Calculated properties

1. MoTi2C2Si (P63mc), neutral antisite Si on the C sublattice (Si_C) (next to 3 Mo and 3 Ti), 48-atom cell, from the pure elements: PET-OMAD-S (machine-learned potential) defect formation energy 2.95 eV
2. V3P (I-4), neutral H in an interstitial position (H_i), 32-atom cell, from the pure elements: r²SCAN+D3(BJ)-ATM defect formation energy -0.22 eV
3. Al5P3As2 (C2), neutral P vacancy (site 1 of 2), 30-atom cell, from the pure elements: DFT (PBEsol) defect formation energy 4.17 eV
4. GaIn5As2Sb4 (P1), neutral antisite As on the Sb sublattice (As_Sb) (site 4 of 4), 36-atom cell, from the pure elements: DFT-LDA defect formation energy -0.14 eV
5. Hf8CN7 (P2/m), neutral N self-interstitial (N_i), 32-atom cell, from the pure elements: DFT (r2SCAN) (remark: doubtful) defect formation energy 2.40 eV
6. YPt9Ga2 (P4/mmm), neutral Pt vacancy (site 4 of 4), 24-atom cell, from the pure elements: hybrid DFT (HSE06) (remark: doubtful: it includes the strain energy of another functional's geometry) defect formation energy 1.50 eV
7. GaYF6 (Fm-3m), neutral Y monovacancy (V_Y), 32-atom cell, from the pure elements: r²SCAN+rVV10 defect formation energy 22.19 eV
8. Al11Co (P-3m1), neutral antisite Al on the Co sublattice (Al_Co), 48-atom cell, Co-rich: hybrid DFT (HSE06) (remark: doubtful: it includes the strain energy of another functional's geometry) defect formation energy 0.80 eV
9. NiLa2O3F2 (Cccm), neutral F monovacancy (V_F), F-rich: r²SCAN+U defect formation energy 5.57 eV
10. Ga6AgLa (P4/mmm), neutral Ag monovacancy (V_Ag), 32-atom cell, from the pure elements: DFT (PBEsol) defect formation energy 0.44 eV
11. ordered In0.25Ga0.5Al0.25P (Pmm2), neutral antisite P on the In sublattice (P_In), 32-atom cell, from the pure elements: DFT (PBEsol) defect formation energy 2.07 eV
12. MnLiSb (P4/nmm), neutral Sb monovacancy (V_Sb), 24-atom cell, from the pure elements: DFT (PBEsol) defect formation energy 3.03 eV
13. ordered Sn0.4375Ge0.5625 (Cm), neutral Ge monovacancy (V_Ge) (site 3 of 9), 48-atom cell, Sn-rich: r²SCAN+D3(BJ)-ATM (remark: doubtful: it includes the strain energy of another functional's geometry) defect formation energy 0.70 eV
14. Ta2PtAl3 (R-3m), neutral N interstitial, 24-atom cell, from the pure elements: DFT (r2SCAN) defect formation energy 0.49 eV
15. HfZrO4 (P21), neutral Hf vacancy, Hf-rich: DFT (r2SCAN) defect formation energy 15.67 eV
16. Al4CuIr3La2 (C222), neutral antisite Cu on the La sublattice (Cu_La), 30-atom cell, from the pure elements: r²SCAN+SOC (remark: doubtful: it includes the strain energy of another functional's geometry) defect formation energy 3.57 eV
17. TiBe4N4 (P2/c), neutral N monovacancy (V_N), N-rich: DFT (r2SCAN) defect formation energy 3.34 eV
18. Ni3Ti3Ge2Si (P-62m), neutral Ge monovacancy (V_Ge), 27-atom cell, from the pure elements: hybrid DFT (HSE06) (remark: doubtful: it includes the strain energy of another functional's geometry) defect formation energy 3.66 eV
19. PdK4P2S8 (P-1), neutral K monovacancy (V_K), site 2i at 0.3 0.33 0.14, K-rich: r²SCAN+rVV10 defect formation energy 3.97 eV
20. α-AlTmB4, neutral Al monovacancy (V_Al), Al-rich: DFT (r2SCAN) defect formation energy 0.95 eV
21. ordered In0.625Ga0.375Te0.375Se0.625 (P1), neutral Te monovacancy (V_Te) (site 3 of 3), 32-atom cell, from the pure elements: optB86b-vdW (remark: doubtful: it includes the strain energy of another functional's geometry) defect formation energy 1.67 eV
22. Nb3Si2 (P4/mbm), neutral Nb vacancy, site 2a at 0 0 0, Nb-rich: DFT (r2SCAN) defect formation energy 2.38 eV
23. In4Ga3PAs6 (P1), neutral In vacancy (site 1 of 4), 28-atom cell, from the pure elements: WC (remark: doubtful: it includes the strain energy of another functional's geometry) defect formation energy 3.47 eV
24. CaV3O6 (P42/nmc), neutral O vacancy, O-rich: DFT (r2SCAN) defect formation energy 4.91 eV